CoWP<sub>2</sub> (P6<sub>3</sub>/mmc) | DFT-r2SCAN | optical dielectric constant (real part, 633 nm): 6.4 | imaginary part of the relative permittivity at 633 nm: 20
Nb2CAs MAX phase (P63/mmc), (10-12) surface | DFT-r2SCAN | surface energy σ: 1.97 J m⁻²
NbFr<sub>2</sub>Br<sub>4</sub>Cl<sub>2</sub> (I4/mmm) | r²SCAN+rVV10 | ΔE to next VB (same spin): 1.53 eV
ilmenite-type calcium stannate (10-14) on an InGaP<sub>2</sub>(112) [zincblende (110)] substrate | r²SCAN+rVV10 | work of separation: 1.39 J m⁻² | closest atomic contact across the interface: 1.90 angstrom | interfacial dipole: -0.53 eV